hexagonal zinc telluride in P6<sub>3</sub>mc / Stillinger-Weber (force field) / volume of the conventional unit cell (Z = 2) 113.5 Å³
Ag<sub>2</sub>PbSnS<sub>4</sub> in I222 / r²SCAN+rVV10 / conventional cell volume (16 atoms) 371.7 Å³